formula  symmetry  case  theory  result
ScInF6  P-31c  -  PBE  mass density 3.73 g/cm^3; decomposition energy ΔEd (compound minus competing phases) 18 meV atom⁻¹; E_coh 4.89 eV per atom
Mn2NiAl  Pmma  double counting: fixed, kelvin: 600  PBEsol+DMFT at 600 K with a fixed double counting  magnetic-ion contribution to the states at the poorer edge of the DMFT gap (0 if there is no gap or a wide band sets it) 0.0 %